Simulation summary

a Sn (100)/SiO2 (110) (rutile type) stack was studied in r2SCAN+rVV10 with HSE06 band edges, where its electron injection barrier equals 3.31 eV.
Within HSE06 with spin–orbit coupling, holes in the valence band of ordered In0.875Al0.125As (F-43m) is found to have a 900 K Seebeck coefficient when doped to 1e+18 carriers per cubic centimeter of 312 μV K⁻¹, a 900 K Seebeck coefficient when doped to 1e+19 carriers per cubic centimeter of 429 μV K⁻¹, a 900 K Seebeck coefficient when doped to 1e+20 carriers per cubic centimeter of 246 μV K⁻¹ and a 900 K Seebeck coefficient when doped to 1e+21 carriers per cubic centimeter of 100 μV K⁻¹.